Simulation summary

Ti2PdSn (space group P4/mmm)
functional: r2SCAN
formation enthalpy: -0.51 eV atom⁻¹

ZrTiSe2Te2 (space group P3m1)
functional: rVV10
frequency of the lowest Γ-point optical mode (negative values denote imaginary frequencies): 24.67 cm-1

NaV2AsO8 (space group C2/m)
functional: r2SCAN
mean atoms-in-molecules (AIM) charge on Na: 0.91 e
mean atoms-in-molecules (AIM) charge on V: 2.28 e
mean atoms-in-molecules (AIM) charge on As: 2.98 e
mean atoms-in-molecules (AIM) charge on O: -1.05 e

stibivanite-2O (VSb2O5)
functional: r2SCAN+U
mh* along a: 4.6 m0
hole effective mass along [010]: 34 m0

ScHf2Rh4Zn (space group R-3m)
functional: r2SCAN
absorptive part of the interband relative permittivity at 3 eV: 11
absorptive part of the interband relative permittivity at 5 eV: 16

WFe3 (space group Immm)
functional: r2SCAN
wavelength of the dip in reflectivity: 390 nm
minimum reflectance of the dip: 51 %

SrPdSb (space group P-6m2)
functional: rev-vdW-DF2
bulk modulus B: 55 GPa

Zr8Ni3Au (space group C222)
functional: r2SCAN
computed band gap in the presence of spin-orbit coupling: 0.00 eV